{"compound": "Y3SiTe2", "space_group": "Immm", "method": "DFT (r2SCAN)", "plasma frequency [eV]": 3.6, "rms electron speed at EF [×10⁶ m/s]": 0.64, "logarithmic average phonon frequency ω_log [meV]": 15, "Allen–Dynes root-mean-square phonon frequency ω2 [meV]": 19, "electron-phonon coupling constant λ times mean square phonon energy [meV²]": 83, "phonon energy ħω where cumulative λ(ω) reaches λ/2 [meV]": 15}
{"compound": "ScGeTe3", "space_group": "P-31m", "method": "PET-OMat-S+D3(BJ) (machine-learned potential)", "enthalpy of formation [eV per atom]": -0.65}